DFT results

Q: What does DFT-PBEsol give for AlGaP$_2$ [#156]?
A: The lowest optical phonon at the zone centre (negative if imaginary) is 85.67 cm⁻¹, the mean linear thermal expansion coefficient at 300 K is 3.633 10⁻⁶/K, the thermal expansion coefficient across the c axis at 300 K is 3.720 10⁻⁶/K, the thermal expansion coefficient along the c axis at 300 K is 3.459 10⁻⁶/K, the mean Grüneisen parameter at 300 K is 0.537 and the heat capacity at constant pressure at 300 K is 85.12 J/(mol K).

Q: What does PET-OMAD-S (machine-learned potential) give for MgTiIrAl [F-43m]?
A: The lowest optical phonon at the zone centre (negative if imaginary) is 162.5 cm⁻¹, the mean linear thermal expansion coefficient at 300 K is 9.545 10⁻⁶/K, the mean Grüneisen parameter at 300 K is 1.726, the heat capacity at constant pressure at 300 K is 90.12 J/(mol K) and the entropy at 298.15 K is 108.56 J/(mol K).

Task: estimate the DFT-PBEsol result for BaP$_2$Rh$_2$ [#139].
Answer: lowest optical phonon at the zone centre (negative if imaginary) 84.09 cm⁻¹, mean linear thermal expansion coefficient at 300 K 10.91 10⁻⁶/K, mean Grüneisen parameter at 300 K 1.529, heat capacity at constant pressure at 300 K 117.45 J/(mol K) and entropy at 298.15 K 157.80 J/(mol K)

Q: What does DFT (LDA) give for Al$_2$NiRh [#225]?
A: The lowest optical phonon at the zone centre (negative if imaginary) is 170.9 cm⁻¹, the mean linear thermal expansion coefficient at 300 K is 10.24 10⁻⁶/K, the mean Grüneisen parameter at 300 K is 2.016, the heat capacity at constant pressure at 300 K is 92.32 J/(mol K) and the entropy at 298.15 K is 106.92 J/(mol K).

Task: estimate the PET-OMAD-S (machine-learned potential) result for cubic double perovskite barium zinc tungstate (Ba2ZnWO6).
Answer: lowest optical phonon at the zone centre (negative if imaginary) 104.4 cm⁻¹, mean linear thermal expansion coefficient at 300 K 11.50 10⁻⁶/K, mean Grüneisen parameter at 300 K 1.811, heat capacity at constant pressure at 300 K 210.2 J/(mol K) and entropy at 298.15 K 250.5 J/(mol K)

Task: estimate the DFT-PBEsol result for Mg6AlSn [P4/mmm].
Answer: lowest optical phonon at the zone centre (negative if imaginary) 86.08 cm⁻¹, mean linear thermal expansion coefficient at 300 K 22.77 10⁻⁶/K, mean Grüneisen parameter at 300 K 1.720, heat capacity at constant pressure at 300 K 197.12 J/(mol K) and entropy at 298.15 K 265.28 J/(mol K)

Task: estimate the DFT (r2SCAN) result for AlTa [#11].
Answer: lowest optical phonon at the zone centre (negative if imaginary) 121.2 cm⁻¹, mean linear thermal expansion coefficient at 300 K 6.899 10⁻⁶/K, mean Grüneisen parameter at 300 K 1.482, heat capacity at constant pressure at 300 K 46.22 J/(mol K) and entropy at 298.15 K 57.72 J/(mol K)
In the lab, AlTa (phase not stated) shows a linear thermal expansion coefficient of 11.43 10⁻⁶/K.

Q: What does PET-OMAD-S (machine-learned potential) give for B$_2$GaN$_2$P [#119]?
A: The lowest optical phonon at the zone centre (negative if imaginary) is 208.5 cm⁻¹, the mean linear thermal expansion coefficient at 300 K is 4.784 10⁻⁶/K, the thermal expansion coefficient across the c axis at 300 K is 5.711 10⁻⁶/K, the thermal expansion coefficient along the c axis at 300 K is 2.931 10⁻⁶/K, the mean Grüneisen parameter at 300 K is 1.077 and the heat capacity at constant pressure at 300 K is 92.52 J/(mol K).

Q: What does DFT-PBEsol give for MgCuP [P4/nmm]?
A: The lowest optical phonon at the zone centre (negative if imaginary) is 124.0 cm⁻¹, the mean linear thermal expansion coefficient at 300 K is 17.24 10⁻⁶/K, the thermal expansion coefficient across the c axis at 300 K is 20.34 10⁻⁶/K, the thermal expansion coefficient along the c axis at 300 K is 11.02 10⁻⁶/K, the mean Grüneisen parameter at 300 K is 2.024 and the heat capacity at constant pressure at 300 K is 70.77 J/(mol K).

Q: What does DFT (r2SCAN) give for HfO$_4$Pb [#65]?
A: The lowest optical phonon at the zone centre (negative if imaginary) is 97.01 cm⁻¹, the mean linear thermal expansion coefficient at 300 K is 3.243 10⁻⁶/K, the mean Grüneisen parameter at 300 K is 0.714, the heat capacity at constant pressure at 300 K is 118.38 J/(mol K) and the entropy at 298.15 K is 131.28 J/(mol K).

Q: What does PET-OMAD-S (machine-learned potential) give for BaPdSr$_3$ [#221]?
A: The lowest optical phonon at the zone centre (negative if imaginary) is 64.58 cm⁻¹, the mean linear thermal expansion coefficient at 300 K is 28.62 10⁻⁶/K, the mean Grüneisen parameter at 300 K is 1.823, the heat capacity at constant pressure at 300 K is 128.80 J/(mol K) and the entropy at 298.15 K is 255.70 J/(mol K).

Task: estimate the DFT (r2SCAN) result for HfTaAl2 [Cmmm].
Answer: lowest optical phonon at the zone centre (negative if imaginary) 75.76 cm⁻¹, mean linear thermal expansion coefficient at 300 K 7.430 10⁻⁶/K, mean Grüneisen parameter at 300 K 1.428, heat capacity at constant pressure at 300 K 93.76 J/(mol K) and entropy at 298.15 K 122.36 J/(mol K)

Q: What does DFT (r2SCAN) give for AgPdTi$_6$ [#200]?
A: The lowest optical phonon at the zone centre (negative if imaginary) is 129.5 cm⁻¹, the mean linear thermal expansion coefficient at 300 K is 9.755 10⁻⁶/K, the mean Grüneisen parameter at 300 K is 1.639, the heat capacity at constant pressure at 300 K is 196.32 J/(mol K) and the entropy at 298.15 K is 254.88 J/(mol K).

Task: estimate the DFT (r2SCAN) result for Al$_5$As$_4$Sb [#119].
Answer: lowest optical phonon at the zone centre (negative if imaginary) 64.65 cm⁻¹, mean linear thermal expansion coefficient at 300 K 3.996 10⁻⁶/K, mean Grüneisen parameter at 300 K 0.561, heat capacity at constant pressure at 300 K 221.6 J/(mol K) and entropy at 298.15 K 284.1 J/(mol K)

Q: What does DFT-PBEsol give for TiRhAs [F-43m]?
A: The lowest optical phonon at the zone centre (negative if imaginary) is 220.8 cm⁻¹, the mean electronic relative permittivity is 18.57, the mean linear thermal expansion coefficient at 300 K is 7.039 10⁻⁶/K, the mean Grüneisen parameter at 300 K is 1.590, the heat capacity at constant pressure at 300 K is 69.27 J/(mol K) and the entropy at 298.15 K is 83.58 J/(mol K).

Task: estimate the PET-OMAD-S (machine-learned potential) result for AgCuAl2S4 [I-42m].
Answer: lowest optical phonon at the zone centre (negative if imaginary) 66.71 cm⁻¹, mean linear thermal expansion coefficient at 300 K 3.564 10⁻⁶/K, mean Grüneisen parameter at 300 K 0.453, heat capacity at constant pressure at 300 K 175.44 J/(mol K) and entropy at 298.15 K 233.44 J/(mol K)